DFT results

formula & symmetry & case & method & remark & result \\
\hline
spinel HgCr$_2$Se$_4$ & - & - & DFT (r2SCAN) & - & electric field gradient V$_{zz}$ at Hg 0.00 ×10²¹ V/m²; electric field gradient V$_{zz}$ at Cr -1.20 ×10²¹ V/m²; EFG asymmetry (Cr) 0.00; magnitude of e²qQ/h at the Cr site 4.34 MHz; highest ν$_{NQR}$(Cr) 2.17 MHz; electric field gradient V$_{zz}$ at Se 11.1 ×10²¹ V/m² \\
HfGeO$_4$ & I$\bar{4}$m2, #119 & - & HSE06+BSE & - & exciton binding energy (lowest direct state) 0.684 eV; lowest bright exciton energy 4.495 eV; refractive index at 589 nm including excitonic effects 2.035 \\
Ca3Ga2Si2 & C2/m & - & DFT (r2SCAN) & - & interband ε$_2$ averaged over 800–2500 nm 13 \\
(10$\bar{1}$1) WC-type ZrSe surface & - & top layer Se, then Zr & DFT (r2SCAN) & - & WF 3.57 eV \\
BaGe$_2$O$_5$ & Cmce, #64 & native O interstitial (O$_\text{i}$) & DD-RSH-CAM & further charges may be stable & E(-2/0) - E$_{VBM}$ 3.43 eV; E$_{CBM}$ - E(-2/0) 2.08 eV \\
SiO$_2$/Au$_3$Re interface & - & - & r²SCAN with HSE06 band edges & a learned potential made the glass; doubtful & hole barrier height 4.548 eV \\
La3Pt2 & R-3 & - & DFT (r2SCAN) & - & mean net atomic charge of La from Bader analysis 1.25 e; mean net atomic charge of Pt from Bader analysis -1.87 e \\
CaHf(AsO$_4$)$_2$ & C2/m, #12 & - & DFT (r2SCAN) & - & B/G 1.49; v$_l$ 4.90 km s⁻¹; transverse acoustic velocity 2.91 km s⁻¹; mean acoustic wave velocity 3.22 km s⁻¹; T$_D$ 398 K; minimum lattice contribution to the thermal conductivity 1.0 W/m·K \\
MgIn$_{12}$Sn$_3$ & P4/mmm, #123 & - & DFT (LDA) & - & electronic DOS in a window of about ±0.4 eV centered on the Fermi energy 0.429 states/eV per atom \\
TlBiP$_2$S$_7$ & P2$_1$/c, #14 & - & DFT (r2SCAN) & - & theoretical energy gap 2.49 eV \\
Cs4OsH6 & Im-3m & - & r²SCAN+rVV10 & - & magnetic moment 0.04 μB/atom \\
Mn5FeCo4 & P4/mmm & - & DFT (r2SCAN) & - & E$_{form}$ -0.06 eV atom⁻¹ \\
Hf$_3$ZrPd$_2$ & P4mm, #99 & - & vdW-DF-cx & - & theoretical energy gap 0.00 eV \\
BeB2C2 & Pmmn & - & DFT (r2SCAN) & - & bulk modulus B 202 GPa \\
Ag(C$_4$H$_4$N$_2$)(NO$_2$) & C2/c, #15 & p-type conduction & r²SCAN + SOC & - & Seebeck coefficient α for a doping density of 1e+18/cm³ at 900 K 779 μV/K; Seebeck coefficient α for a doping density of 1e+19/cm³ at 900 K 582 μV/K; Seebeck coefficient α for a doping density of 1e+20/cm³ at 900 K 384 μV/K; Seebeck coefficient α for a doping density of 1e+21/cm³ at 900 K 189 μV/K \\
GaTi4N3 & P63/mmc & - & DFT (r2SCAN) & - & phonon free energy at 50 K 69 meV per atom; phonon free energy at 100 K 68 meV per atom; phonon free energy at 200 K 61 meV per atom; phonon free energy at 298 K 46 meV per atom; phonon free energy at 600 K -33 meV per atom; phonon free energy at 1000 K -193 meV per atom \\